Simulation summary

Q: What does r²SCAN give for YbBi2S4 (space group Pnma)?
A: The n-type DOS effective mass is 3.7 m_e, the effective conduction band density of states (300 K) is 1.8e+20 cm^-3, the energy distance from the lowest conduction band to the next is 0.00 eV, the DOS effective mass m*_DOS (holes) is 35 m_e, the VB effective density of states at room temperature is 5.3e+21 cm^-3 and the energy spacing of the two uppermost valence bands is 0.00 eV.

Q: What does r2SCAN+rVV10 give for CsSrBiBr6 (space group P312)?
A: The n-type DOS effective mass is 1.5 m_e, the effective conduction band density of states (300 K) is 4.8e+19 cm^-3, the energy distance from the lowest conduction band to the next is 0.33 eV, the effective hole mass is 9.9 m_e, the DOS effective mass m*_DOS (holes) is 8.7 m_e and the VB effective density of states at room temperature is 6.4e+20 cm^-3.

Q: What does r²SCAN give for tetragonal Au2BaO2 (space group I41/amd, No. 141)?
A: The n-type DOS effective mass is 0.38 m_e, the effective conduction band density of states (300 K) is 5.8e+18 cm^-3, the energy distance from the lowest conduction band to the next is 0.23 eV, the effective hole mass is 1.3 m_e, the DOS effective mass m*_DOS (holes) is 2.1 m_e and the VB effective density of states at room temperature is 7.4e+19 cm^-3.

Q: What does r²SCAN give for trigonal Ga4K2O7 (space group P-31m, No. 162)?
A: The n-type DOS effective mass is 0.32 m_e, the effective conduction band density of states (300 K) is 4.6e+18 cm^-3, the energy distance from the lowest conduction band to the next is 3.17 eV, the effective hole mass is 2.7 m_e, the DOS effective mass m*_DOS (holes) is 12 m_e and the VB effective density of states at room temperature is 1.1e+21 cm^-3.

Q: What does r²SCAN give for SrHf(BO3)2 (space group R-3)?
A: The n-type DOS effective mass is 1.9 m_e, the effective conduction band density of states (300 K) is 6.6e+19 cm^-3, the energy distance from the lowest conduction band to the next is 0.39 eV, the effective hole mass is 2.2 m_e, the DOS effective mass m*_DOS (holes) is 4.6 m_e and the VB effective density of states at room temperature is 2.5e+20 cm^-3.

Q: What does r2SCAN+U give for Na2NiFeF7 (space group Imma)?
A: The n-type DOS effective mass is 23 m_e, the effective conduction band density of states (300 K) is 2.8e+21 cm^-3, the energy difference from the first conduction band to the next with the same spin is 0.00 eV, the energy of the opposite-spin conduction band minimum above the CBM is 2.32 eV, the effective hole mass is 3.7 m_e and the DOS effective mass m*_DOS (holes) is 5.8 m_e.

Task: estimate the r²SCAN result for tetragonal AlInZnS4 (space group I-4, No. 82).
Answer: n-type DOS effective mass 0.27 m_e, effective conduction band density of states (300 K) 3.5e+18 cm^-3, energy distance from the lowest conduction band to the next 1.18 eV, effective hole mass 1.9 m_e, DOS effective mass m*_DOS (holes) 8.6 m_e and VB effective density of states at room temperature 6.4e+20 cm^-3

Q: What does r2SCAN+rVV10 give for trigonal ZrAgTlCl6 (space group P-31c, No. 163)?
A: The n-type DOS effective mass is 3.4 m_e, the effective conduction band density of states (300 K) is 1.6e+20 cm^-3, the energy distance from the lowest conduction band to the next is 0.00 eV, the effective hole mass is 2.2 m_e, the DOS effective mass m*_DOS (holes) is 2.9 m_e and the VB effective density of states at room temperature is 1.3e+20 cm^-3.

Task: estimate the r²SCAN result for triclinic La5C2Cl9 (space group P-1, No. 2).
Answer: n-type DOS effective mass 3.1 m_e, effective conduction band density of states (300 K) 1.4e+20 cm^-3, energy distance from the lowest conduction band to the next 0.07 eV, effective hole mass 15 m_e, DOS effective mass m*_DOS (holes) 13 m_e and VB effective density of states at room temperature 1.1e+21 cm^-3

Q: What does r2SCAN+rVV10 give for In3ThCl7 (space group Cm)?
A: The n-type DOS effective mass is 1.8 m_e, the effective conduction band density of states (300 K) is 6.2e+19 cm^-3, the energy distance from the lowest conduction band to the next is 0.26 eV, the effective hole mass is 1.4 m_e, the DOS effective mass m*_DOS (holes) is 1.6 m_e and the VB effective density of states at room temperature is 5.2e+19 cm^-3.

Q: What does r2SCAN+rVV10 give for Rb2Pu2ZrS6 (space group C2/m)?
A: The n-type DOS effective mass is 17 m_e, the effective conduction band density of states (300 K) is 1.7e+21 cm^-3, the energy difference from the first conduction band to the next with the same spin is 0.00 eV, the DOS effective mass m*_DOS (holes) is 23 m_e, the VB effective density of states at room temperature is 2.7e+21 cm^-3 and the VB1–VB2 splitting in the spin channel of the VBM is 0.05 eV.

Task: estimate the r2SCAN+U result for CaFeV(P2O7)2 (space group P1).
Answer: n-type DOS effective mass 17 m_e, effective conduction band density of states (300 K) 1.8e+21 cm^-3, energy difference from the first conduction band to the next with the same spin 0.04 eV, energy of the opposite-spin conduction band minimum above the CBM 1.72 eV, effective hole mass 18 m_e and DOS effective mass m*_DOS (holes) 8.2 m_e

Task: estimate the r2SCAN+rVV10 result for monoclinic GaBa2SiP (space group P21/m, No. 11).
Answer: n-type DOS effective mass 1.6 m_e, effective conduction band density of states (300 K) 4.9e+19 cm^-3, energy distance from the lowest conduction band to the next 0.00 eV, effective hole mass 0.28 m_e, DOS effective mass m*_DOS (holes) 0.62 m_e and VB effective density of states at room temperature 1.2e+19 cm^-3

Task: estimate the r2SCAN+rVV10 result for rhombohedral ZnHgK2Br6 (space group R3, No. 146).
Answer: n-type DOS effective mass 0.45 m_e, effective conduction band density of states (300 K) 7.5e+18 cm^-3, energy distance from the lowest conduction band to the next 2.05 eV, effective hole mass 4.2 m_e, DOS effective mass m*_DOS (holes) 6.3 m_e and VB effective density of states at room temperature 4e+20 cm^-3

Q: What does r²SCAN give for triclinic Ag10Si4O13 (space group P-1, No. 2)?
A: The n-type DOS effective mass is 0.52 m_e, the effective conduction band density of states (300 K) is 9.4e+18 cm^-3, the energy distance from the lowest conduction band to the next is 1.32 eV, the effective hole mass is 7.1 m_e, the DOS effective mass m*_DOS (holes) is 8.3 m_e and the VB effective density of states at room temperature is 6e+20 cm^-3.

Q: What does r²SCAN give for Ca2YOsO6 (space group P21/c)?
A: The n-type DOS effective mass is 2.4 m_e, the effective conduction band density of states (300 K) is 9.2e+19 cm^-3, the energy difference from the first conduction band to the next with the same spin is 0.25 eV, the effective hole mass is 3.5 m_e, the DOS effective mass m*_DOS (holes) is 3.9 m_e and the VB effective density of states at room temperature is 2e+20 cm^-3.